DFT results

r2SCAN predicts that Cs5Sr [Cmmm] has a cell volume V (Z = 2) of 1262 Å³.

BLYP+D3(BJ) predicts that CuAg7O4 [R-3m] has a cell volume V (hexagonal axes) of 627.7 Å³ and a number of formula units Z of 3.

PET-MAD-S 1.6 (machine-learned potential) predicts that SiGe2N4 [P2_1/m] has a cell volume V (Z = 2) of 162.8 Å³.

mBEEF predicts that LiCu2VSe4 [P-42m] has a cell volume V (8 atoms) of 193.3 Å³ and a volume per atom of 24.16 Å³.